Mg5Y (P4/mmm, No. 123) by r2SCAN -> heat of formation -0.1 eV per atom
BaTeO3 (P21/m, No. 11), F incorporated on the O sublattice (FO), on the 2e position, fractional coordinates 0.85, 0.25, 0.89 by r2SCAN with HSE06 band edges -> (+1/-1) charge transition level above the VBM 2.89 eV, (+1/-1) charge transition level below the CBM 1.00 eV
AgSnO(AsO4) (C2/c, No. 15), Sr incorporated on the Ag sublattice (SrAg), Δμ from equilibrium with the host's decomposition products by r2SCAN with HSE06 band edges -> charge-state +1 formation energy (EF at the VB maximum) -0.61 eV, charge-state 0 formation energy (EF at the VB maximum) 1.64 eV
Mg2Zn3O8H8Br4Cl2 (P-1, No. 2) by r2SCAN+rVV10 -> volume 14 Å3/atom
Y2CuGa12 (P4/nbm) by r2SCAN -> worst-axis resistivity scaling figure of merit ρ0 × λ 41.4 ×10⁻¹⁶ Ω m²
Ti4PtAg (P4/mmm, No. 123) by HSE06 (remark: without LO-TO splitting) -> highest Γ-point phonon frequency 337 cm⁻¹
ordered Hf0.5Zr0.5Mn2 (R3m, No. 160) by r2SCAN -> volume 16 Å3/atom
Mg2Pt3Au3 (Pmmm) by r2SCAN -> calculated Eg (with SOC) 0.00 eV
Ba2SrWO6 (R-3, No. 148), La incorporated on the Sr sublattice (LaSr), growth conditions giving the lowest defect formation energy by r2SCAN with HSE06 band edges (remark: further charges may be stable) -> charge-state +1 formation energy (EF at the VB maximum) -3.79 eV
LaIrAs (I41md, No. 109), (0 0 1) slab, terminated by La over As and, on the other side, terminated by Ir over As by r2SCAN -> mean surface energy γ 1.47 J/m², average tensile surface stress (τ11 + τ22)/2 -0.6 N/m
SrPdPtBi2 (P21/m, No. 11) by r2SCAN+rVV10 -> principal component of the electric field gradient at the strontium site 1.58 ×10²¹ V/m², ηQ(Sr) 0.29, modulus of the strontium nuclear quadrupole coupling e²Qq/h 11.6 MHz, max. NQR freq. (Sr) 1.92 MHz, principal component of the electric field gradient at the palladium site -2.64 ×10²¹ V/m², ηQ(Pd) 0.60
Mg2CdHgSe4 (I-42m) by r2SCAN -> bulk modulus B 50 GPa